PBEsol+D3 gives a two-dimensional structure of γ-InSe (1-layer) a heat of formation of -0.4 eV/atom.
DD-PBE0 predicts that C10H18Br2N4S2Sn (P-1) has a computed lowest direct bandgap of 5.749 eV.